Calculated properties

KTa(PO4)2 (R-3) / DFT (r2SCAN) / formation energy -2.7 eV/atom
NH4In2I3 (Amm2) / rev-vdW-DF2 / formation energy -0.4 eV/atom
Al3NiAg (P3m1) / DFT (r2SCAN) / formation energy -0.3 eV/atom
Ba4Bi5Te3 (P4/mmm) / DFT (r2SCAN) / formation energy -1.1 eV/atom